Computed values

Ag on Cd's site in Ag2CdSiS4 (space group Pmn21) was studied in r2SCAN with HSE06 band edges (remark: further charges may be stable), where its number of unpaired electrons per defect of charge 0 equals 1 and its number of unpaired electrons per defect of charge -1 equals 0.00.
Within r2SCAN+rVV10, trigonal silica (011̄1) covered by lithium (110) is found to have a shortest nearest-neighbour distance across the interface of 1.80 Å.
Within r²SCAN, MgCuZn (space group P4̄m2) is found to have an interband ε_2 at 0.5 eV of 104, an interband ε_2 at 0.75 eV of 82, an interband ε_2 at 1 eV of 67, an interband ε_2 at 1.25 eV of 50, an interband ε_2 at 1.5 eV of 29 and an interband ε_2 at 2 eV of 16.
Within r²SCAN, RbEuS₂ (space group R3̄m) (remark: the magnetic order is undecided) is found to have a largest local moment of 6.33 μ_B, a net magnetization of 0.60 T and a FM stabilisation energy against the most favourable competing order of 0.0 meV per magnetic atom.
Ca₂Pd₃As₃ (space group Immm) was studied in r²SCAN, where its average partial charge on calcium by Bader partitioning equals 1.46 e, its average partial charge on palladium by Bader partitioning equals -0.43 e and its average partial charge on arsenic by Bader partitioning equals -0.54 e.
Zr₂BSe (space group R3̄m) was studied in r²SCAN, where its elastic tensor component C11 equals 261 GPa, its elastic tensor component C12 equals 66.9 GPa, its elastic tensor component C13 equals 76.3 GPa, its elastic tensor component C33 equals 244 GPa, its elastic tensor component C44 equals 103 GPa and its elastic tensor component C14 equals 24.7 GPa.
Holes in Ga₃AsSe₃ (space group Cm) was studied in r2SCAN with spin–orbit coupling (remark: The undoped crystal's own electrons and holes change the coefficient by 10 μV/K or more up to 10¹⁸ per cm³ at 900 K, and the second set's often at heavier doping and lower temperature too. Those values hang on the gap, and on giving electrons and holes the same relaxation time. r2SCAN usually makes a gap too narrow. HSE06 gives these bands a gap of 1.31 eV), where its Seebeck coefficient S at T = 900 K and doping concentration 1e+18 cm⁻³ equals 287 μV K⁻¹, its Seebeck coefficient S at T = 900 K and doping concentration 1e+19 cm⁻³ equals 480 μV K⁻¹, its Seebeck coefficient S at T = 900 K and doping concentration 1e+20 cm⁻³ equals 288 μV K⁻¹ and its Seebeck coefficient S at T = 900 K and doping concentration 1e+21 cm⁻³ equals 91 μV K⁻¹.
Within r2SCAN shifted to the HSE06 gap, NbP₂O₇ (niobium pyrophosphate) (space group Pca2₁) is found to have a theoretical offset of the absorption onset above the band gap of 0.10 eV, an energy at which direct absorption first reaches 10 per micrometre of 1.94 eV, a direct optical absorption coefficient α at λ = 589 nm of 21 per μm and a photovoltaic efficiency limit of a 0.5 μm film from direct optical transitions of 18.3 %.
ordered SnTe₀.₅S₁.₅ (space group C2/m) was studied in r2SCAN+rVV10, where its bulk-to-shear modulus ratio equals 1.65, its longitudinal sound velocity equals 3.39 km/s, its shear wave velocity equals 1.96 km/s, its mean sound velocity v_m equals 2.18 km/s, its Debye temp. equals 220 K and its lower limit of lattice thermal conductivity equals 0.47 W/(m·K).
PuSbO₄(OH)₂ (space group P1̄) was studied in r2SCAN shifted to the HSE06 gap, where its theoretical offset of the absorption onset above the band gap equals 0.32 eV, its energy at which direct absorption first reaches 10 per micrometre equals 3.88 eV, its direct optical absorption coefficient α at λ = 589 nm equals 0.00 per μm and its photovoltaic efficiency limit of a 0.5 μm film from direct optical transitions equals 6.8 %.
CaCu2SiSe4 (space group I-42m) was studied in optB88-vdW, where its theoretical bandgap equals 1.09 eV.
Within r²SCAN, LaRhSbO6 (space group P312) is found to have a m_h* (ab plane) of 2.9 m0 and a c-axis hole effective mass of 3.5 m0.
Sr₂CeS₄ (space group Pbam) was studied in r2SCAN+rVV10 shifted to the HSE06 gap, where its theoretical offset of the absorption onset above the band gap equals 0.20 eV, its energy at which direct absorption first reaches 10 per micrometre equals 2.90 eV, its direct optical absorption coefficient α at λ = 589 nm equals 0.00 per μm and its photovoltaic efficiency limit of a 0.5 μm film from direct optical transitions equals 12.0 %.
Within r²SCAN, Ba₃Ag₄Au₂ (space group C2/m) is found to have a theoretical bandgap of 0.00 eV.
amorphous Fe₈₁P₁₉ alloy (at.%) was studied in r²SCAN (remark: a learned potential made the glass; this method failed its lab check), where its phonon contribution to the thermal conductivity at room temperature equals 0.89 W/(m·K).
Within r²SCAN, the 193Ir Mössbauer spectrum of Y2ScIr2 (space group P4/mbm) is found to have a δ(Ir) relative to metallic Ir of 2.29 mm/s.
The (011̄2) face of SrCa₂LaAu₄ (space group R3̄m) (terminated by a half layer of Ca over 2 Au) was studied in r²SCAN, where its shift of the outer Ca atoms toward the vacuum, relative to the slab midplane equals -0.10 Å.
Cd2GaSbO6 (space group R3) was studied in r2SCAN shifted to the HSE06 gap, where its long-wavelength refractive index equals 2.03, its optical dielectric constant equals 4.12, its index of refraction n for 589 nm light equals 2.08, its birefringence in the long-wavelength limit equals 0.035, its 589 nm birefringence equals 0.034 and its energy at which direct absorption first reaches 1 per micrometre equals 3.51 eV.
Within PBEsol, Sc substituting for Ba in BaNiO3 (space group P63mc) (1 in 6) is found to have an energy of substitution of 0.61 eV.
Sr₃Ca₃HfO₈ (space group C2/m) (ε_[001] = -1%, uniaxial) was studied in CHGNet 0.3.0 (machine-learned potential), where its volume equals 16.3 Å³ per atom.
Pb₄SnSTe₄ (space group Cm) was studied in vdW-DF3-opt2 (remark: doubtful), where its electron band mass equals 0.12 m0.
Within PET-OMat-S (machine-learned potential), Pb₄CdSTe₄ (space group R3m) (shear strain of +2.4% between the [112̄0] and [11̄00] directions) is found to have a lowest optical-branch frequency at the BZ center (negative for an imaginary mode) of 18.50 1/cm.
Y₂W₂Si₂C (space group C2/m) was studied in r²SCAN, where its B_0 equals 155 GPa.
The (001) face of ordered Mg₀.₂Cd₀.₈O (space group I4/mmm) (11.5-Å-thick slab) was studied in PBEsol (remark: doubtful), where its workfunction equals 4.69 eV.